Calculated properties

According to PET-OMat-S (machine-learned potential), tetragonal ScCoSi (P4/nmm) has a VRH shear modulus G of 72.03 GPa, a modulus of elasticity (Hill average) of 180.6 GPa, a stiffness matrix element C11 of 213.3 GPa, a stiffness matrix element C12 of 80.23 GPa, a stiffness matrix element C13 of 79.65 GPa and a stiffness matrix element C33 of 194.4 GPa.

According to PET-OMat-S (machine-learned potential), monoclinic TaSb₄ (C2/c) has a VRH shear modulus G of 23.68 GPa, a modulus of elasticity (Hill average) of 62.13 GPa, a ν (Hill average) of 0.312, a polycrystalline longitudinal elastic wave velocity v_l of 3.357 km s⁻¹, a shear sound speed (polycrystalline) of 1.756 km s⁻¹ and a Debye temperature Θ_D from the average sound velocity of 190.6 K.

According to PET-OMat-S (machine-learned potential), orthorhombic TiCoGe (Pnma) has a VRH shear modulus G of 73.30 GPa, a modulus of elasticity (Hill average) of 190.1 GPa, a maximum zone-centre phonon frequency ω_max of the modelled cell of 308.8 cm-1, a ν (Hill average) of 0.296, a polycrystalline longitudinal elastic wave velocity v_l of 5.951 km s⁻¹ and a shear sound speed (polycrystalline) of 3.201 km s⁻¹.

At the DFT (PBEsol) level, monoclinic In₃AlP₃Sb (Cm) shows a VRH shear modulus G of 30.11 GPa, a modulus of elasticity (Hill average) of 77.81 GPa, a ν (Hill average) of 0.292, an empirically predicted hardness H_V of 4.547 GPa, a polycrystalline longitudinal elastic wave velocity v_l of 4.680 km s⁻¹ and a shear sound speed (polycrystalline) of 2.537 km s⁻¹.

According to MACE-MPA-0 (machine-learned potential), ScTi3Ag4 (I4mm) has a VRH shear modulus G of 41.73 GPa, a modulus of elasticity (Hill average) of 110.9 GPa, a stiffness matrix element C11 of 185.6 GPa, a stiffness matrix element C12 of 45.73 GPa, a stiffness matrix element C13 of 96.20 GPa and a stiffness matrix element C33 of 123.3 GPa.

According to AM05, monoclinic K₂H₂Te (C2/c) has a VRH shear modulus G of 6.71 GPa, a modulus of elasticity (Hill average) of 17.24 GPa, a ν (Hill average) of 0.285, a polycrystalline longitudinal elastic wave velocity v_l of 3.002 km s⁻¹ and a shear sound speed (polycrystalline) of 1.645 km s⁻¹.

At the rVV10 level, trigonal ZrPt₂S₃Se₃ (P3m1) shows a VRH shear modulus G of 27.92 GPa, a modulus of elasticity (Hill average) of 69.48 GPa, a stiffness matrix element C11 of 144.6 GPa, a stiffness matrix element C12 of 40.71 GPa and a stiffness matrix element C13 of 23.44 GPa.

At the PET-OMat-S (machine-learned potential) level, α-cadmium indium selenide shows a VRH shear modulus G of 14.46 GPa, a modulus of elasticity (Hill average) of 37.00 GPa, a stiffness matrix element C11 of 40.17 GPa, a stiffness matrix element C12 of 26.69 GPa, a stiffness matrix element C13 of 19.99 GPa and a stiffness matrix element C33 of 39.25 GPa.